Calculations on ScNi<sub>2</sub>Pt<sub>9</sub>CuZn<sub>3</sub> (101) (Pmmm) with r²SCAN (remark: on the ScNiPt5Zn side of (101), with the saddle 0.62 eV below the gas) yield a barrier to splitting gaseous H2O in r2SCAN of 0.00 eV.